DFT results

According to GGA-PBEsol, MgZn3Se3Te in Amm2 has a unit cell volume of 394.9 Å³ and a number of formula units Z of 2. At the r²SCAN+rVV10 level, SnCoNiCuS4 in P2 shows a unit cell volume of 299.7 Å³, a number of formula units Z of 2 and a volume per atom of 18.73 Å³.